Computed values

| crystal | symmetry | theory | result |
|---|---|---|---|
| orthorhombic dilead trioxide | Cmcm | r²SCAN+rVV10 | mean vibrational wavenumber of the Pb sublattice 103 cm⁻¹; mean vibrational wavenumber of the O sublattice 349 cm⁻¹ |
| tetragonal CuAuAl2S4 | I-42m | DFT (r2SCAN) | mean vibrational wavenumber of the Cu sublattice 111 cm⁻¹; mean vibrational wavenumber of the Au sublattice 31 cm⁻¹; mean vibrational wavenumber of the Al sublattice 314 cm⁻¹; mean vibrational wavenumber of the S sublattice 274 cm⁻¹ |
| trigonal BaVTeO6 | P-31c | DFT (r2SCAN) | mean vibrational wavenumber of the Ba sublattice 88 cm⁻¹; mean vibrational wavenumber of the V sublattice 325 cm⁻¹; mean vibrational wavenumber of the Te sublattice 241 cm⁻¹; mean vibrational wavenumber of the O sublattice 442 cm⁻¹ |
| BaPt(PO4)2 | C2/m | DFT (r2SCAN) | mean vibrational wavenumber of the Ba sublattice 89 cm⁻¹; mean vibrational wavenumber of the Pt sublattice 203 cm⁻¹; mean vibrational wavenumber of the P sublattice 633 cm⁻¹; mean vibrational wavenumber of the O sublattice 521 cm⁻¹ |
| triclinic Mg2ScMoO6 | P1 | r²SCAN+U | mean vibrational wavenumber of the Mg sublattice 320 cm⁻¹; mean vibrational wavenumber of the Sc sublattice 286 cm⁻¹; mean vibrational wavenumber of the Mo sublattice 257 cm⁻¹; mean vibrational wavenumber of the O sublattice 436 cm⁻¹ |
| YHf2F11 | Ibam | DFT (r2SCAN) | mean vibrational wavenumber of the Y sublattice 200 cm⁻¹; mean vibrational wavenumber of the Hf sublattice 183 cm⁻¹; mean vibrational wavenumber of the F sublattice 303 cm⁻¹ |
| CaTe2O5 | P21/c | DFT (r2SCAN) | mean vibrational wavenumber of the Ca sublattice 215 cm⁻¹; mean vibrational wavenumber of the Te sublattice 179 cm⁻¹; mean vibrational wavenumber of the O sublattice 413 cm⁻¹ |
| trigonal Ca2SnBr6 | P-31m | r²SCAN+rVV10 | mean vibrational wavenumber of the Ca sublattice 175 cm⁻¹; mean vibrational wavenumber of the Sn sublattice 85 cm⁻¹; mean vibrational wavenumber of the Br sublattice 93 cm⁻¹ |
| hexagonal SrCaP2 | P-62m | r²SCAN+rVV10 | mean vibrational wavenumber of the Sr sublattice 124 cm⁻¹; mean vibrational wavenumber of the Ca sublattice 182 cm⁻¹; mean vibrational wavenumber of the P sublattice 232 cm⁻¹ |
| monoclinic Sr2Ag(PO4)2 | C2/m | DFT (r2SCAN) | mean vibrational wavenumber of the Ag sublattice 152 cm⁻¹; mean vibrational wavenumber of the Sr sublattice 128 cm⁻¹; mean vibrational wavenumber of the P sublattice 629 cm⁻¹; mean vibrational wavenumber of the O sublattice 485 cm⁻¹ |
| Hg2CdSe2S | Cmc21 | r²SCAN+rVV10 | mean vibrational wavenumber of the Hg sublattice 57 cm⁻¹; mean vibrational wavenumber of the Cd sublattice 97 cm⁻¹; mean vibrational wavenumber of the Se sublattice 147 cm⁻¹; mean vibrational wavenumber of the S sublattice 242 cm⁻¹ |
| orthorhombic cobalt(II) hydrogencyanamide | Pnnm | DFT (r2SCAN) | mean vibrational wavenumber of the Co sublattice 185 cm⁻¹; mean vibrational wavenumber of the C sublattice 843 cm⁻¹; mean vibrational wavenumber of the N sublattice 586 cm⁻¹; mean vibrational wavenumber of the H sublattice 1655 cm⁻¹ |
| Ti(PO4)F | C2/c | DFT (r2SCAN) | mean vibrational wavenumber of the Ti sublattice 328 cm⁻¹; mean vibrational wavenumber of the P sublattice 634 cm⁻¹; mean vibrational wavenumber of the O sublattice 513 cm⁻¹; mean vibrational wavenumber of the F sublattice 310 cm⁻¹ |
| orthorhombic K3Pt2O4 | Cmcm | DFT (r2SCAN) | mean vibrational wavenumber of the K sublattice 132 cm⁻¹; mean vibrational wavenumber of the Pt sublattice 144 cm⁻¹; mean vibrational wavenumber of the O sublattice 406 cm⁻¹ |
| monoclinic Ca2ZnAsN | P2_1/m | DFT (r2SCAN) | mean vibrational wavenumber of the Ca sublattice 190 cm⁻¹; mean vibrational wavenumber of the Zn sublattice 171 cm⁻¹; mean vibrational wavenumber of the As sublattice 146 cm⁻¹; mean vibrational wavenumber of the N sublattice 404 cm⁻¹ |
| triclinic BaAu2SnSe3S | P1 | r²SCAN+rVV10 | mean vibrational wavenumber of the Ba sublattice 65 cm⁻¹; mean vibrational wavenumber of the Au sublattice 73 cm⁻¹; mean vibrational wavenumber of the Sn sublattice 141 cm⁻¹; mean vibrational wavenumber of the Se sublattice 145 cm⁻¹; mean vibrational wavenumber of the S sublattice 236 cm⁻¹ |
| monoclinic As2P | C2/m | r²SCAN+rVV10 | mean vibrational wavenumber of the As sublattice 163 cm⁻¹; mean vibrational wavenumber of the P sublattice 287 cm⁻¹ |
| tetragonal AgCu2PS4 | I-42m | DFT (r2SCAN) | mean vibrational wavenumber of the Ag sublattice 71 cm⁻¹; mean vibrational wavenumber of the Cu sublattice 110 cm⁻¹; mean vibrational wavenumber of the P sublattice 373 cm⁻¹; mean vibrational wavenumber of the S sublattice 268 cm⁻¹ |
| Nb6AlTe | Pm-3 | DFT (r2SCAN) | mean vibrational wavenumber of the Nb sublattice 156 cm⁻¹; mean vibrational wavenumber of the Al sublattice 273 cm⁻¹; mean vibrational wavenumber of the Te sublattice 147 cm⁻¹ |
| cubic V2Si2O7 | Fd-3m | r²SCAN+U | mean vibrational wavenumber of the V sublattice 242 cm⁻¹; mean vibrational wavenumber of the Si sublattice 532 cm⁻¹; mean vibrational wavenumber of the O sublattice 554 cm⁻¹ |
| rhombohedral Mg2FeTaO6 | R3 | r²SCAN+U | mean vibrational wavenumber of the Mg sublattice 327 cm⁻¹; mean vibrational wavenumber of the Fe sublattice 249 cm⁻¹; mean vibrational wavenumber of the Ta sublattice 179 cm⁻¹; mean vibrational wavenumber of the O sublattice 454 cm⁻¹ |
| C-type gadolinium(III) oxide | - | DFT (r2SCAN) | mean vibrational wavenumber of the Gd sublattice 143 cm⁻¹; mean vibrational wavenumber of the O sublattice 383 cm⁻¹ |
| orthorhombic BaMgSi | Pnma | DFT (r2SCAN) | mean vibrational wavenumber of the Ba sublattice 80 cm⁻¹; mean vibrational wavenumber of the Mg sublattice 198 cm⁻¹; mean vibrational wavenumber of the Si sublattice 201 cm⁻¹ |
| orthorhombic Mn2CoSn | Imm2 | DFT (r2SCAN) | mean vibrational wavenumber of the Mn sublattice 177 cm⁻¹; mean vibrational wavenumber of the Co sublattice 151 cm⁻¹; mean vibrational wavenumber of the Sn sublattice 137 cm⁻¹ |
| KPd2O3 | R-3m | DFT (r2SCAN) | mean vibrational wavenumber of the K sublattice 136 cm⁻¹; mean vibrational wavenumber of the Pd sublattice 211 cm⁻¹; mean vibrational wavenumber of the O sublattice 461 cm⁻¹ |
| MnP-type RhSb | - | DFT (r2SCAN) | mean vibrational wavenumber of the Rh sublattice 138 cm⁻¹; mean vibrational wavenumber of the Sb sublattice 145 cm⁻¹ |
| beta-tellurium(VI) oxide | - | DFT (r2SCAN) | mean vibrational wavenumber of the Te sublattice 259 cm⁻¹; mean vibrational wavenumber of the O sublattice 473 cm⁻¹ |
| orthorhombic dysprosium orthochromite | Pnma | r²SCAN+U | mean vibrational wavenumber of the Dy sublattice 136 cm⁻¹; mean vibrational wavenumber of the Cr sublattice 331 cm⁻¹; mean vibrational wavenumber of the O sublattice 452 cm⁻¹ |
| tetragonal Al2SiSe | I-42d | DFT (r2SCAN) | mean vibrational wavenumber of the Al sublattice 270 cm⁻¹; mean vibrational wavenumber of the Si sublattice 308 cm⁻¹; mean vibrational wavenumber of the Se sublattice 146 cm⁻¹ |
| triclinic MgV2O2F6 | P1 | r²SCAN+U | mean vibrational wavenumber of the Mg sublattice 335 cm⁻¹; mean vibrational wavenumber of the V sublattice 354 cm⁻¹; mean vibrational wavenumber of the O sublattice 445 cm⁻¹; mean vibrational wavenumber of the F sublattice 309 cm⁻¹ |
| SrCa5O6 | C2/m | DFT (r2SCAN) | mean vibrational wavenumber of the Sr sublattice 163 cm⁻¹; mean vibrational wavenumber of the Ca sublattice 232 cm⁻¹; mean vibrational wavenumber of the O sublattice 338 cm⁻¹ |
| NaAg3O2 | Ibam | DFT (r2SCAN) | mean vibrational wavenumber of the Na sublattice 223 cm⁻¹; mean vibrational wavenumber of the Ag sublattice 105 cm⁻¹; mean vibrational wavenumber of the O sublattice 399 cm⁻¹ |